Task: estimate the r2SCAN+rVV10 result for Rb5O2I (space group Cmcm).
Answer: I quadrupolar coupling magnitude 49.6 MHz and I NQR frequency ν_NQR (highest line) 13.4 MHz